First-principles data

Calculations on SrRuFeGe2 (I-4m2, tetragonal) with PBEsol+DMFT yield a γ of 56.70 mJ/(mol K²).
With DFT (r2SCAN), we obtain for Y2Co2Al (Cmmm, orthorhombic) an energy above the ground-state hull of 34 meV per atom, an energy of cohesion of 4.50 eV per atom, a DOS at the Fermi level of 0.46 per eV per atom, an unrenormalized Sommerfeld coefficient γ0 of 5.45 mJ/(mol K²) and a density of 5.38 g/cm³.
Calculations on LiTaO2 (P63/mmc, hexagonal) (element: Li) with r2SCAN, harmonic, at constant volume yield a harmonic phonon specific heat Cph at 298 K using the r2SCAN functional of 75.2 J/(mol K).
Calculations on Mg3NiGa3Ge2 (P-62m, hexagonal) with DFT (r2SCAN) yield an energy above the ground-state hull of 73 meV per atom, an energy of cohesion of 3.12 eV per atom, a DOS at the Fermi level of 0.16 per eV per atom, an unrenormalized Sommerfeld coefficient γ0 of 3.33 mJ/(mol K²) and a density of 5.32 g/cm³.
Calculations on Ti2CrIr2NiAl2 (P-4m2, tetragonal) with PBEsol+DMFT yield a γ of 29.520 mJ/(mol K²).
With PBEsol+DMFT, we obtain for CoAl2 (Fm-3m) a γ of 5.565 mJ/(mol K²).
With r2SCAN+rVV10, we obtain for amorphous 73.9In2O3–26.1ZnO (mol%) (remark: a learned potential made the glass) a S_vib(300 K) of 2.75 k_B per atom and a zero-point energy of 59.1 meV per atom.
With DFT (r2SCAN), we obtain for SrRh4Zn8 (I4/mmm, tetragonal) an energy above the ground-state hull of 31 meV per atom, an energy of cohesion of 3.12 eV per atom, a DOS at the Fermi level of 0.34 per eV per atom, an unrenormalized Sommerfeld coefficient γ0 of 10.4 mJ/(mol K²) and a density of 8.29 g/cm³.
Calculations on Ba4AuTe3 (Pmmm, orthorhombic) with r2SCAN+rVV10 yield an energy above the ground-state hull of 93 meV per atom, an energy of cohesion of 4.21 eV per atom, a DOS at the Fermi level of 0.46 per eV per atom, an unrenormalized Sommerfeld coefficient γ0 of 8.64 mJ/(mol K²), a density of 5.61 g/cm³ and a formation energy with SOC of -1.675 eV per atom.
Calculations on Ti3WGa2 (P4/mmm) with DFT (r2SCAN) yield an energy above the ground-state hull of 42 meV per atom, an energy of cohesion of 5.00 eV per atom, a DOS at the Fermi level of 0.44 per eV per atom, an unrenormalized Sommerfeld coefficient γ0 of 6.24 mJ/(mol K²), a density of 8.19 g/cm³ and a formation energy with SOC of -0.380 eV per atom.
With PBEsol+DMFT, we obtain for Ta3MoN4 (P-6m2, hexagonal) a γ of 9.528 mJ/(mol K²).
With DFT (r2SCAN), we obtain for HfZrPd2 (Pmc21) an energy above the ground-state hull of 16 meV per atom, an energy of cohesion of 5.73 eV per atom, a DOS at the Fermi level of 0.73 per eV per atom, an unrenormalized Sommerfeld coefficient γ0 of 6.84 mJ/(mol K²), a density of 10.69 g/cm³ and a formation energy with SOC of -0.667 eV per atom.